Within r2SCAN, Y6GeC2Se3 (C2/m) is found to have an energy above the ground-state hull of 51 meV per atom, a cohesive energy (E_coh) of 5.72 eV/atom, a DOS at E_F of 0.09 per eV per atom, a Sommerfeld parameter γ from the bare DOS at E_F of 2.6 mJ/(mol K²) and a density ρ of 5.49 g cm⁻³. a-Al₀.₆₅Ca₀.₁₉B₀.₁₆O₀.₇₃₂N₀.₄₄₉ was studied in r2SCAN+rVV10 (remark: a learned potential made the glass), where its lattice vibrational entropy at 300 K equals 1.67 k_B per atom and its vibrational zero-point energy equals 93.8 meV per atom.